First-principles data

We ran r²SCAN on AgGaSe4Sn (I-4, tetragonal) and found that its Kurtz–Perry effective second-harmonic generation coefficient dKP is 51.2 pm/V, its largest second-harmonic generation d coefficient for all-parallel polarisations is 69.9 pm/V and its Miller's ratio is 0.178 pm/V.

We ran r²SCAN on Ge2LiN3 (Cmc2_1, orthorhombic) and found that its Kurtz–Perry effective second-harmonic generation coefficient dKP is 3.39 pm/V, its largest second-harmonic generation d coefficient for all-parallel polarisations is 4.69 pm/V and its Miller's ratio is 0.061 pm/V.

We ran r2SCAN+rVV10 on C7H7CaNO6 (C2/c, monoclinic) and found that its Kurtz–Perry effective second-harmonic generation coefficient dKP is 0.00 pm/V and its largest second-harmonic generation d coefficient for all-parallel polarisations is 0.00 pm/V.

We ran r²SCAN on CsMgCl3·6H2O (C2/c, monoclinic) and found that its Kurtz–Perry effective second-harmonic generation coefficient dKP is 0.00 pm/V and its largest second-harmonic generation d coefficient for all-parallel polarisations is 0.00 pm/V.

When AgBi2CuO2S2 (P-4m2, tetragonal) is calculated with r²SCAN, the Kurtz–Perry effective second-harmonic generation coefficient dKP is 7.88 pm/V, the largest second-harmonic generation d coefficient for all-parallel polarisations is 10.8 pm/V and the Miller's ratio is 0.010 pm/V.

We ran r²SCAN on CCdFO3Rb (P-6c2, hexagonal) and found that its Kurtz–Perry effective second-harmonic generation coefficient dKP is 1.90 pm/V, its largest second-harmonic generation d coefficient for all-parallel polarisations is 2.75 pm/V and its Miller's ratio is 0.504 pm/V.